Computed values

When Y₉Mg₅Rh₄ (space group P4/mmm) is calculated with DFT-r2SCAN, the G-modulus is 27.1 GPa, the Young's modulus is 70.5 GPa, the Poisson ratio (ν) is 0.30, the crystallographic density Dx is 4.98 g cm⁻³, the hydrostatic bulk modulus is 58.9 GPa and the universal anisotropy is 0.70.

We ran DFT-r2SCAN on Zr5Pb3As (space group P63/mcm) and found that its 450 nm reflectance is 44 %, its 550 nm reflectance is 47 %, its 633 nm reflectance is 52 % and its 650 nm reflectance is 53 %.

We ran HISS on SrPdAl3 (space group I4mm) (+1.12% shear strain between [001] and [110]) (remark: without LO-TO splitting) and found that its highest phonon wavenumber at q = 0 (without LO–TO splitting) is 290 1/cm.

When the 121Sb Mössbauer spectrum of AgPtSbO6 (space group P-31c) is calculated with DFT-r2SCAN, the Sb isomer shift relative to InSb is 6.41 mm/s, the e²qQ for Sb is -3.19 mm/s, the electric field gradient (EFG) Vzz at antimony nuclei is 7.27 ×10²¹ V/m² and the ηQ(Sb) is 0.00.

We ran DFT-r2SCAN on La₄RuPd₂ (space group C2/m) (remark: metallic, and in good metals electrons carry most of the heat) and found that its bulk-to-shear modulus ratio is 3.00, its P-wave velocity VP is 3.16 km/s, its transverse sound velocity is 1.52 km/s, its mean sound velocity vm is 1.71 km/s, its Debye characteristic temperature is 167 K and its minimum lattice thermal conductivity is 0.37 W m⁻¹ K⁻¹.

We ran DFT-HSE06 on Na₂AsS₃ (space group C2/m) and found that its calculated bandgap is 3.08 eV.

When PdP₃O₉ (space group P1̄) is calculated with DFT-r2SCAN, the Weiss temperature θW is 2.5 K.

When KTP-type CsTiO(AsO₄) is calculated with DFT-r2SCAN, the As–O nearest-neighbor distance is 1.67 Å, the Ti–O nearest-neighbor distance is 1.76 Å and the Cs–O nearest-neighbor distance is 2.85 Å.

When BaSr₂Sb₂ (space group P3̄m1) is calculated with DFT-HSE06, the calculated Eg (direct) is 2.13 eV, the calculated band gap with SOC is 1.58 eV and the calculated smallest direct gap including spin–orbit coupling (SOC) is 2.06 eV.

We ran DFT-r2SCAN on the InVF₆(112̄3) surface (space group R3̄) and found that its surface ionization potential (IP) is 6.68 eV.

We ran DFT-HSE06 on the Ca₂SeS(101̄4) surface (space group R3̄m) (Ca₂SeS-terminated, with Ca₂SeS beneath, from the bulk band edges) and found that its surface ionization potential (IP) is 5.21 eV.

When rhombohedral P is calculated with DFT-r2SCAN, the λe-ph is 0.46, the relative contribution of the three lowest phonon branches to λ is 64 %, the critical temperature for superconductivity is 0.90 K, the anisotropic superconducting transition temperature is 1.4 K, the McMillan Tc is 1.1 K and the critical temperature Tc estimated with the Allen–Dynes equation is 1.1 K.

We ran r²SCAN with HSE06 band edges on a missing zirconium atom (Va_Zr) in CaZrV₂O₈ (space group I4̄m2) (remark: further charges may be stable) and found that its transition level ε(2+/+) measured from the VBM is 0.61 eV, its transition level ε(2+/+) measured down from the CBM is 3.37 eV, its transition level ε(+/0) measured from the VBM is 1.11 eV, its transition level ε(+/0) measured down from the CBM is 2.87 eV, its transition level ε(0/-) measured from the VBM is 1.47 eV and its transition level ε(0/-) measured down from the CBM is 2.51 eV.

We ran DFT-r2SCAN on Mg3Rh2Ga2 (space group R-3m) and found that its real permittivity ε′ at 633 nm is 0.61 and its imaginary dielectric function ε2(633 nm) is 14.

We ran DFT-HSE06 on AlCrF₅ (space group Immm) and found that its calculated Eg (direct) is 3.48 eV.

When C₁₅H₁₂O₅ (space group P1̄) is calculated with r²SCAN+rVV10 shifted to the HSE06 gap, the refractive index at 589 nm nearly normal to the bc plane is 1.54, the refractive index at 589 nm at 45° to the c axis is 2.04 and the n(589 nm) at 41° from the b axis is 2.24.

When Sr2ScS3 (space group P-3m1) is calculated with DFT-r2SCAN, the Sr 4d contribution to N(EF) in states per eV per Sr atom is 0.20, the Sc 3d contribution to N(EF) in states per eV per Sc atom is 1.28 and the S 3p contribution to N(EF) in states per eV per S atom is 0.035.

We ran DFT-r2SCAN on Cu3Al (space group R-3m) and found that its ħω_p is 7.81 eV, its Fermi-surface rms average of vF is 10.3 ×10⁵ m/s, its ρ0λ product is 8.49 ×10⁻¹⁶ Ω m², its lowest plasma frequency ωp is 7.76 eV, its Drude plasma energy (maximum over directions) is 7.90 eV and its resistivity × MFP along the best axis is 8.02 ×10⁻¹⁶ Ω m².

We ran r²SCAN with HSE06 band edges on a niobium atom occupying a zirconium lattice site (NbZr) in tetragonal ZrO₂ and found that its zero-phonon line (ZPL) for hole capture at q = 0 is 4.06 eV, its lattice relaxation energy for hole capture by the 0 charge state is 0.92 eV, its mean energy of the phonons coupled to hole capture by a centre of charge 0 is 69 meV, its lower limit of the Huang-Rhys parameter for hole capture at q = 0 is 13.3, its classical barrier for nonradiative hole capture in charge state 0 is 2.66 eV and its vertical emission energy for radiative hole capture by the 0 state is 3.13 eV.

When InCrAsO6 (space group P42nm) is calculated with r²SCAN+U, the electric field gradient (EFG) Vzz at indium nuclei is 5.80 ×10²¹ V/m², the ηQ(In) is 0.62, the magnitude of CQ(In) is 108 MHz, the position of the highest-frequency peak in the indium NQR spectrum is 17.5 MHz, the electric field gradient (EFG) Vzz at chromium nuclei is -8.47 ×10²¹ V/m² and the ηQ(Cr) is 0.27.

We ran r²SCAN + SOC on electron carriers in Na₃MoO₃N (space group Pmn2₁) and found that its S at carrier concentration 1e+18 cm⁻³ and T = 300 K is -672 μV/K, its S at carrier concentration 1e+19 cm⁻³ and T = 300 K is -476 μV/K, its S at carrier concentration 1e+20 cm⁻³ and T = 300 K is -290 μV/K and its S at carrier concentration 1e+21 cm⁻³ and T = 300 K is -137 μV/K.

When In₂SnTeO₈ (space group Cmmm) is calculated with DFT-r2SCAN, the ΔEf is -1.60 eV/atom.

We ran DFT-r2SCAN on ThTi₂O₆ (space group C2/c) (at T = 300 K) and found that its ω at 50% κph accumulation (100 nm grains) is 69 1/cm and its ω at 90% κph accumulation (100 nm grains) is 293 1/cm.

We ran r²SCANh on Cd2Zn3Se4Te (space group R3m) and found that its calculated bandgap is 0.84 eV.